BaIrTeO6 [P312, no. 149]; r2SCAN meta-GGA; heat capacity C_v at 50 K 36.0 J/(mol K); heat capacity C_v at 100 K 76.5 J/(mol K); heat capacity C_v at 200 K 135.0 J/(mol K); heat capacity C_v at 298 K 170.1 J/(mol K); heat capacity C_v at 600 K 207.9 J/(mol K); heat capacity C_v at 1000 K 217.8 J/(mol K)